Simulation summary

Compound, Symmetry, Functional, Remark, net magnetization [μB per atom]
cubic TiMnCoGa, "F-43m, #216", r2SCAN, doubtful, 1.1